First-principles data

[r²SCAN with HSE06's opening] amorphous SiO2/largely crystalline HfO2 with a mixed oxide layer of 75% Ta and 25% Ca (remark: a learned potential made the glass): theoretical band gap of the slab = 4.738 eV
[r²SCAN with HSE06's opening] amorphous SiO2/largely crystalline HfO2 with an oxide layer of 75% Ba and 25% Rb (remark: a learned potential made the glass): theoretical band gap of the slab = 4.418 eV
[r²SCAN with HSE06's opening] amorphous SiO2/largely crystalline HfO2 with a mixed oxide layer of 75% Gd and 25% Th (remark: a learned potential made the glass; 4f levels left out): theoretical band gap of the slab = 5.007 eV
[r²SCAN with HSE06's opening] amorphous SiO2/largely crystalline HfO2 with a mixed oxide layer of 50% Ag and 50% Ba (remark: a learned potential made the glass): theoretical band gap of the slab = 3.568 eV